At the rMS-RPBEl level, Be5Ti (P6/mmm) shows a unit cell volume of 57.81 Å³ and a number of formula units Z of 1.
At the DFT-PBEsol level, ZrTiS2 (P4mm) shows a volume of the conventional unit cell of 64.60 Å³ and a number of atoms in the cell of 4.
According to MACE-MPA-0 (machine-learned potential), NaLiAg8Cl10 (P-1) has a volume of the unit cell of 439.0 Å³ and a number of formula units Z of 1.
At the PBE+D3(BJ) level, Mg2Sb2Te5 (P-3m1) shows a unit cell volume of 259.0 Å³, a number of atoms in the cell of 9 and a volume per atom of 28.78 Å³.
At the SevenNet-0 (machine-learned potential) level, Y5CS5 (C2/m) shows a cell volume (22 atoms) of 488.8 Å³ and a volume per atom of 22.22 Å³.
At the DFT (r2SCAN) level, AuRu(SO4)2 (P-1) shows a volume of the conventional unit cell of 165.5 Å³, a number of atoms in the cell of 12 and a volume per atom of 13.79 Å³.
At the DFT (r2SCAN) level, Sc5ZrRu6 (Immm) shows a unit cell volume of 394.3 Å³ and a number of formula units Z of 2.
At the DFT (r2SCAN) level, Sr3Be4N4Te (P4/nbm) shows a cell volume of 730.6 Å³ and a number of atoms in the cell of 48.
According to r²SCAN+rVV10, Be2SnSiAs4 (I-4) has a unit cell volume of 325.8 Å³, a number of formula units Z of 2 and a volume per atom of 20.36 Å³.
At the SevenNet-0+D3(BJ) (machine-learned potential) level, As2Sb2SeTe5 (Pm) shows a volume of the conventional unit cell of 284.9 Å³ and a number of atoms in the cell of 10.
At the r²SCAN+rVV10 level, Ba2Pa(SH)S4 (Cmc2_1) shows a unit cell volume (Z = 4) of 914.4 Å³ and a volume per atom of 25.40 Å³.
At the EAM (force field) level, PdAg2 (C2/m) shows a unit cell volume of 193.2 Å³ and a number of atoms in the cell of 12.
At the DFT-PBEsol level, Zr4AgGa (I422) shows a unit cell volume (12 atoms) of 241.1 Å³.
According to DFT (LDA), MgSn2Se2Te (Fmm2) has a cell volume of 629.1 Å³ and a number of formula units Z of 4.
According to PET-MAD-S 1.6 (machine-learned potential), Ba2LuPO6 (Fm-3m) has a unit cell volume of 502.4 Å³ and a number of formula units Z of 4.
At the PET-OMat-S (machine-learned potential) level, Co2Pd2Ni5 (C2/m) shows a volume of the unit cell of 213.8 Å³ and a number of formula units Z of 2.